Simulation summary

Calculations on C13H10N2O4 in No. 4 with r2SCAN+rVV10 yield a me* of 4.00 m_e. Calculations on La5Co2Cu in I4/mcm with r²SCAN yield a Vzz(Co) of 2.46 ×10²¹ V/m², a η of the EFG at Co of 0.50, a Co quadrupolar coupling constant CQ (absolute value) of 25.0 MHz, a max. NQR freq. (Co) of 5.21 MHz, a Vzz(Cu) of 1.34 ×10²¹ V/m² and a η of the EFG at Cu of 0.40. With r2SCAN+U shifted to the HSE06 gap, we obtain for AgMgVCl6 in P-31c a static index of refraction (electronic only) of 1.89, a high-frequency relative permittivity of 3.56, an optical constant n at 589 nm of 1.94, a Δn (long-wavelength limit) of 0.007, a birefringence Δn at 589 nm of 0.003 and an optical absorption edge at 1 μm⁻¹ (direct transitions only) of 2.73 eV. Calculations on Fm-3m BaTe(100) on Ia-3 AgSbF6(100) with r2SCAN+rVV10 with HSE06 band edges yield an Ev(BaTe) - Ev(AgSbF6) of 3.43 eV and an Ec(BaTe) - Ec(AgSbF6) of 2.13 eV. With r2SCAN+rVV10 and r2SCAN, we obtain for ZrGeTeSe3 in Cmc21 a Frohlich constant for electrons of 0.424, an electron polaron binding energy Ep of 9.6 meV, an electron polaron mass of 0.59 m_e, a Frohlich coupling strength for holes of 0.483, a hole-polaron binding energy Eb of 11 meV and a polaron-renormalized hole effective mass of 0.56 m_e. Calculations on Ti4AlC2S in P-6m2 with r2SCAN+rVV10 yield an average DOS within approximately ±0.2 eV of the Fermi level of 0.269 states/eV per atom. Calculations on C16H20Cl2CuN4O10 in No. 2 with r2SCAN+rVV10 yield a number of electrons in occupied 2p states per N atom of 3.6, an occupied N 2p band center relative to the valence band maximum of -5.27 eV, a number of electrons in occupied 1s states per H atom of 0.6, an occupied H 1s band center relative to the valence band maximum of -5.58 eV, a number of electrons in occupied 3d states per Cu atom of 9.3 and an occupied Cu 3d band center relative to the valence band maximum of -2.10 eV. Calculations on a (114)-oriented surface of CuIn3P2S2 in No. 115 (outermost layer CuIn3P2S2, subsurface CuIn3P2S2) with r²SCAN yield a surface energy σ of 0.6 J/m². Calculations on Mg3Zr4N7 in No. 65 (wavelength: 1064, thickness: 10) with PBEsol yield a lowest of the three principal plasma energies of 0.48 eV, an intermediate-to-maximum principal plasma frequency ratio of 0.84, a transparency bandwidth above the lowest plasmon energy of 0.73 eV, a reflectivity at 1064 nm of 43 %, a quasi-static Q_LSPR (−ε1/ε2) at 1064 nm of 0.00 and a L* value of 59. With r²SCAN, we obtain for a (110)-oriented surface of Fe4Ga in No. 87 (outermost layer Fe, subsurface Fe, Fe and Fe) a work function φ of 3.9 eV. With r²SCAN, we obtain for ZrCo2Zn in No. 123 an orbital-resolved DOS at EF for Zr 4d (eV⁻¹ per Zr atom) of 0.085, an orbital-resolved DOS at EF for Co 3d (eV⁻¹ per Co atom) of 0.082 and an orbital-resolved DOS at EF for Zn 3d (eV⁻¹ per Zn atom) of 0.004. Calculations on YRhSi in No. 129 with r²SCAN yield an Y magnetic moment of 0.10 Bohr magnetons. Calculations on BaSr5TiRu3SbO18 in No. 146 with r²SCAN yield a formation energy from the elements of -2.4 eV atom⁻¹. With r2SCAN+rVV10, we obtain for Co2SbSe in P-6m2 a theoretical density of 7.96 g/cm3, a cohesive energy of the solid of 3.93 eV atom⁻¹ and a total density of states (TDOS) at EF of 0.552 per eV per atom. With PET-MAD-S 1.6+D3(BJ) (machine-learned potential), we obtain for ordered Cd0.5Mg0.5Se0.5Te0.5 in No. 24 a mean atomic volume of 30 Å3/atom. With HSE06, we obtain for a Sn-on-Zr substitution in amorphous ZrO2 (remark: this method missed its lab check; a learned potential made the glass) a std. dev. over sites, vertical level vs. VBM, -1 → 0 of 0.38 eV, a std. dev. over sites, vertical level vs. VBM, -1 → -2 of 0.30 eV and a std. dev. over sites, vertical level vs. VBM, -2 → -1 of 0.12 eV. With r²SCAN, we obtain for Ca2CoGa6 in P-3m1 a minimum cobalt–gallium bond distance d_min of 2.48 Å and a minimum calcium–gallium bond distance d_min of 3.04 Å. Calculations on Fm-3m Na2S(110) on Fm-3m Na2Te(110), fit 3 with r2SCAN+rVV10 yield an ideal work of separation of 0.394 J/m², a shortest nearest-neighbour distance across the interface of 2.74 Å and an interface dipole of -0.0804 eV. Calculations on Ag3Ir5S9 in No. 157 with HSE06 yield a total magnetic moment per atom of 0.0 μB/atom. Calculations on Ba3La4S9 in No. 146 with PBEsol yield a me* of 1.17 m_e. Calculations on InSb in No. 63 (biaxial ε∥ = -1%, (010) plane) with r²SCAN yield a cell length a of 6.017 Å, a b of 6.201 Å, a c-axis lattice parameter of 18.23 Å, a theoretical density of 6.931 g/cm3, an average nearest-neighbour interatomic distance of 2.959 Å and a minimum first-shell distance around Sb of 2.854 Å. In experiments on unstrained InSb (cubic, F-43m), the density is 5.775 g/cm³ (300 K). With r2SCAN and PBEsol, we obtain for Gd2O2Te in No. 139 a high-frequency relative permittivity of 8.03, an ionic contribution to the dielectric constant of 16.1, an index of refraction of 2.83, an optical birefringence of 0.364, a reflectance R (hν < Eg) of 0.229 and an electronic polarizability of 16.6 Å³ per formula unit. With r2SCAN+rVV10, we obtain for amorphous SiN0.724 (ρ = 2.717 g/cm³) (remark: a learned potential made the glass; this method failed its lab check; its conductivities tend to be low) an Allen-Feldman thermal conductivity at 600 K of 1.22 W/m-K. With r2SCAN with spin–orbit coupling, we obtain for Cu2CdGeSe2S2 in No. 5 a r²SCAN bandgap including SOC of 0.43 eV.